Compound & Space group & Case & Functional & Result \\
\hline
Ir3Si & I4/mcm & - & DFT (r2SCAN) & mean absorption of a small sphere in water from 700 to 1350 nm 3.2 μm² per μm³; mean absorption of a small sphere in water from 400 to 700 nm 7.4 μm² per μm³ \\
orthorhombic RuSc$_3$C$_4$ & Immm, orthorhombic & wavelength: 633, thickness: 10 & DFT (r2SCAN) & mean absorption of a small sphere in water from 700 to 1350 nm 3.7 μm² per μm³; mean ε2 of the transitions between bands from 800 to 2500 nm 13.5 \\
orthorhombic PdMgCa & Pnma, orthorhombic & - & DFT (r2SCAN) & mean absorption of a small sphere in water from 700 to 1350 nm 4.6 μm² per μm³; mean absorption of a small sphere in water from 400 to 700 nm 31.5 μm² per μm³ \\
monoclinic IrRh$_4$Sc & C2/m, monoclinic & - & DFT (r2SCAN) & mean absorption of a small sphere in water from 700 to 1350 nm 2.3 μm² per μm³; mean absorption of a small sphere in water from 400 to 700 nm 10.1 μm² per μm³ \\